| compound | symmetry | functional | result |
|---|---|---|---|
| Rh$_2$Ga$_{13}$ | #2 | DFT-r2SCAN | field gradient Vzz (Rh) 4.44 ×10²¹ V/m²; field gradient's asymmetry (Rh) 0.49 |
| C24H20Cl2O2 | P-1 | r²SCAN+rVV10 | field gradient Vzz (O) -18.2 ×10²¹ V/m²; field gradient's asymmetry (O) 0.30; quadrupole coupling size (O) 11.2 MHz; highest NQR line (O) 3.31 MHz; field gradient Vzz (Cl) 34.7 ×10²¹ V/m²; field gradient's asymmetry (Cl) 0.15 |
| Ca5Au6Zn | Immm | DFT-r2SCAN | field gradient Vzz (Zn) -1.67 ×10²¹ V/m²; field gradient's asymmetry (Zn) 0.17; quadrupole coupling size (Zn) 4.93 MHz; highest NQR line (Zn) 1.47 MHz |
| Sr$_2$RhPd$_4$Sn$_3$ | #115 | DFT-r2SCAN | field gradient Vzz (Sr) 1.47 ×10²¹ V/m²; field gradient's asymmetry (Sr) 0.68; quadrupole coupling size (Sr) 10.8 MHz; highest NQR line (Sr) 1.73 MHz; field gradient Vzz (Rh) -1.74 ×10²¹ V/m²; field gradient's asymmetry (Rh) 0.00 |
| La$_3$Ni$_8$In | #160 | DFT-r2SCAN | field gradient Vzz (In) -0.22 ×10²¹ V/m²; field gradient's asymmetry (In) 0.00; quadrupole coupling size (In) 4.11 MHz; highest NQR line (In) 0.686 MHz |
| LaRh$_2$Al$_5$ | #71 | DFT-r2SCAN | field gradient Vzz (La) 15.1 ×10²¹ V/m²; field gradient's asymmetry (La) 0.14; quadrupole coupling size (La) 75.1 MHz; highest NQR line (La) 16.1 MHz; field gradient Vzz (Rh) 1.69 ×10²¹ V/m²; field gradient's asymmetry (Rh) 0.26 |
| Rb$_2$Zr$_3$OF$_{12}$ | #166 | DFT-r2SCAN | field gradient Vzz (Zr) -7.24 ×10²¹ V/m²; field gradient's asymmetry (Zr) 0.55; quadrupole coupling size (Zr) 30.8 MHz; highest NQR line (Zr) 8.77 MHz; field gradient Vzz (O) -0.057 ×10²¹ V/m²; field gradient's asymmetry (O) 0.00 |
| rutile SnO2 | P42/mnm | DFT-r2SCAN | field gradient Vzz (Sn) 5.41 ×10²¹ V/m²; field gradient's asymmetry (Sn) 0.71; field gradient Vzz (O) -10.5 ×10²¹ V/m²; field gradient's asymmetry (O) 0.12; quadrupole coupling size (O) 6.48 MHz; highest NQR line (O) 1.94 MHz |
| Y$_4$Ru$_7$Ge$_6$ | #229 | DFT-r2SCAN | field gradient Vzz (Y) 10.4 ×10²¹ V/m²; field gradient's asymmetry (Y) 0.00; field gradient Vzz (Ge) 3.80 ×10²¹ V/m²; field gradient's asymmetry (Ge) 0.00; quadrupole coupling size (Ge) 18.0 MHz; highest NQR line (Ge) 3.00 MHz |
| Ba$_2$RhRuO$_6$ | #12 | DFT-r2SCAN | field gradient Vzz (Rh) 1.94 ×10²¹ V/m²; field gradient's asymmetry (Rh) 0.15 |
| BaIn4Se7 | Pmn21 | r²SCAN+rVV10 | field gradient Vzz (Ba) 3.44 ×10²¹ V/m²; field gradient's asymmetry (Ba) 0.86; quadrupole coupling size (Ba) 19.6 MHz; highest NQR line (Ba) 10.9 MHz |
| La$_2$Rh$_4$InGe$_3$ | #115 | DFT-r2SCAN | field gradient Vzz (La) 6.32 ×10²¹ V/m²; field gradient's asymmetry (La) 0.13; quadrupole coupling size (La) 31.5 MHz; highest NQR line (La) 6.73 MHz; field gradient Vzz (In) -6.85 ×10²¹ V/m²; field gradient's asymmetry (In) 0.00 |